Simulation summary

## monoclinic Co15B16Sb in Cm
r2SCAN results
magnetization M: 0.00 Bohr magnetons per atom

## monoclinic Ca2MnBiO6 in C2/m, (010)-oriented surface, d_slab = 8.3 Å
LDA results
remark: not the ground state
magnetization M: 0.27 Bohr magnetons per atom

## CsCeF4 in Pnma
r2SCAN+U results
magnetization M: 0.17 Bohr magnetons per atom

## NaBiMnCl6 in P-31c
r2SCAN+U+rVV10 results
magnetization M: 0.00 Bohr magnetons per atom

## CaEu(OH)2Br2 in P3m1
r2SCAN results
magnetization M: 0.88 Bohr magnetons per atom

## tetragonal Ir3Co4Rh in P4mm, pressure: 3 GPa
r2SCAN results
magnetization M: 1.13 Bohr magnetons per atom

## orthorhombic MgTi4N5 in Immm
r2SCAN results
magnetization M: 0.00 Bohr magnetons per atom

## Nd2S2Te in I4/mmm
PBEsol results
magnetization M: 1.20 Bohr magnetons per atom